Simulation summary

monoclinic C$_{5}$H$_{3}$Cl$_{2}$HgI$_{2}$N (C2/c) was studied in r2SCAN+rVV10, where its electron mass parallel to the b-axis equals 0.74 m_e, its conduction-band effective mass at 8° from the a axis equals 2.9 m_e and its effective mass of electrons at an angle of 8° to the normal of the ab plane equals 35 m_e. Within r²SCAN, YAlB4 (Cmmm) is found to have a CIELAB lightness L* of 74, an a* of 2, a yellowness (b*) of 3 and a CIE 1976 a,b chroma of 3. Within r²SCAN, BaGa2B2O7 (Cmcm) (at 300 K) is found to have a grain-interior phonon thermal conductivity parallel to a at 100 nm grain size of 2.3 W/m-K, a lattice thermal conductivity κ$_{L}$ of an individual 100 nm crystallite along the b axis of 2.8 W/m-K and a κ$_{L}$ along c in a single 100 nm grain of 3.6 W/m-K. Within HSE, rhombohedral ordered PbSi$_{0.25}$Ge$_{0.75}$ (R3m) (remark: without LO-TO splitting) is found to have a top zone-centre optical mode of 382 cm⁻¹.